Calculated properties

r²SCAN+rVV10 gives C$_2$H$_6$CsNO$_4$S$_2$ [P2$_1$/c, No. 14] a minimum C–H interatomic distance of 1.09 Å, a minimum O–S interatomic distance of 1.45 Å, a minimum N–S interatomic distance of 1.60 Å and a minimum Cs–O interatomic distance of 2.98 Å.
r2SCAN meta-GGA predicts that Pt$_2$RhSi [C2/m, No. 12] has a minimum Pt–Si interatomic distance of 2.37 Å and a minimum Rh–Si interatomic distance of 2.37 Å.
r2SCAN meta-GGA gives CaPt2Zn9 [I41/amd] a shortest Zn–Zn bond length of 2.56 Å, a minimum Pt–Zn interatomic distance of 2.59 Å and a minimum Ca–Zn interatomic distance of 3.30 Å.
r²SCAN+rVV10 gives Ba$_3$As$_{14}$ [P2$_1$/c, No. 14] a shortest As–As bond length of 2.38 Å and a minimum Ba–As interatomic distance of 3.33 Å.
r2SCAN meta-GGA predicts that Cu$_2$MgO$_4$ [R3m, No. 160] has a minimum Cu–O interatomic distance of 1.91 Å and a minimum Mg–O interatomic distance of 1.93 Å.
r²SCAN+rVV10 predicts that tin telluride [P6$_3$/mmc, No. 194] has a minimum Sn–Te interatomic distance of 3.19 Å.
r2SCAN meta-GGA gives Mg$_5$Pd$_6$Si [Cmmm, No. 65] a minimum Pd–Si interatomic distance of 2.56 Å and a minimum Mg–Pd interatomic distance of 2.63 Å.
r²SCAN+U predicts that Na$_2$Fe$_3$F$_8$ [C2/m, No. 12] has a minimum Fe–F interatomic distance of 2.03 Å and a minimum Na–F interatomic distance of 2.23 Å.
r2SCAN meta-GGA gives Rh$_2$Pd$_3$Pt$_3$ [Pmmm, No. 47] a shortest Pd–Pd bond length of 2.75 Å, a minimum Pd–Pt interatomic distance of 2.75 Å and a minimum Rh–Pt interatomic distance of 2.75 Å.
r²SCAN+rVV10 gives ordered Bi$_2$Te$_{1.5}$Se$_{1.5}$ [R3m, No. 160] a minimum Bi–Se interatomic distance of 2.88 Å and a minimum Bi–Te interatomic distance of 3.03 Å.
r2SCAN meta-GGA gives MgCo [P4/nmm, No. 129] a shortest Co–Co bond length of 2.37 Å and a minimum Mg–Co interatomic distance of 2.73 Å.
r2SCAN meta-GGA gives CsLiPdF$_6$ [P312, No. 149] a minimum Pd–F interatomic distance of 1.92 Å, a minimum Li–F interatomic distance of 2.05 Å and a minimum Cs–F interatomic distance of 2.94 Å.
r2SCAN meta-GGA predicts that Gd3In5 [Cmcm] has a shortest In–In bond length of 3.00 Å and a minimum Gd–In interatomic distance of 3.11 Å.
r2SCAN meta-GGA gives potassium tetratitanate [C2/m, No. 12] a minimum Ti–O interatomic distance of 1.71 Å and a minimum K–O interatomic distance of 2.68 Å.
r2SCAN meta-GGA gives Rb2VO2F3 [Pnma] a minimum V–O interatomic distance of 1.63 Å, a minimum V–F interatomic distance of 1.86 Å and a minimum Rb–F interatomic distance of 2.75 Å.
r²SCAN+rVV10 predicts that CsIn$_7$S$_9$ [Pmmn, No. 59] has a minimum In–S interatomic distance of 2.42 Å and a minimum Cs–S interatomic distance of 3.38 Å.
r2SCAN meta-GGA gives Hf$_2$CoNi$_6$ [C2/m, No. 12] a shortest Ni–Ni bond length of 2.32 Å, a minimum Co–Ni interatomic distance of 2.33 Å and a minimum Hf–Ni interatomic distance of 2.69 Å.
r2SCAN meta-GGA gives La$_2$Pd$_3$Ga [Fmmm, No. 69] a minimum Pd–Ga interatomic distance of 2.48 Å and a minimum La–Pd interatomic distance of 3.16 Å.
r2SCAN meta-GGA gives Sc$_3$Mg$_5$ [Cmmm, No. 65] a minimum Sc–Mg interatomic distance of 3.08 Å and a shortest Mg–Mg bond length of 3.11 Å.
r2SCAN meta-GGA gives Ti$_4$VFe$_3$ [P4/mmm, No. 123] a minimum Ti–Fe interatomic distance of 2.56 Å and a minimum Ti–V interatomic distance of 2.70 Å.
r2SCAN meta-GGA predicts that ScZrPdAu [Pmm2] has a minimum Sc–Pd interatomic distance of 2.77 Å, a minimum Sc–Au interatomic distance of 2.85 Å, a minimum Zr–Pd interatomic distance of 2.87 Å and a minimum Zr–Au interatomic distance of 2.94 Å.
r2SCAN meta-GGA predicts that V$_3$Cr$_3$Sn$_2$ [R32, No. 155] has a minimum V–Cr interatomic distance of 2.54 Å and a minimum V–Sn interatomic distance of 2.82 Å.
r2SCAN meta-GGA predicts that Mn$_4$PuS$_8$ [R$\bar{3}$m, No. 166] has a minimum Mn–S interatomic distance of 2.40 Å and a minimum Pu–S interatomic distance of 2.75 Å.
r2SCAN meta-GGA predicts that Hf2MoAu [P4/mmm] has a minimum Hf–Mo interatomic distance of 2.84 Å and a minimum Hf–Au interatomic distance of 2.95 Å.